DFT results

r2SCAN+U gives WO(PO₄) (space group Fddd) a magnetic moment of 0.00 μB per formula unit. DFT-r2SCAN gives HfMoAl (space group Cmcm) a magnetic moment of 0.00 μB per formula unit. DFT-r2SCAN predicts that Pt₃Sb (space group I4/mmm) has a magnetic moment of 0.00 μB per formula unit. r2SCAN+rVV10 predicts that Ag₃CuVO₄ (space group P1̄) has a magnetic moment of 0.00 μB per formula unit. DFT-PBEsol predicts that VSeCl (space group C2/m) has a magnetic moment of 0.40 μB per formula unit. DFT-PBEsol gives SrPt₂Ga (space group R3̄m) a magnetic moment of 0.00 μB per formula unit. DFT-r2SCAN gives Y2Mg2O5 (space group R-3m) a magnetic moment of 0.00 μB per formula unit. DFT-PBE predicts that Li₄LaMg₄Al₄ (space group I4/mmm) has a magnetic moment of 0.00 μB per formula unit.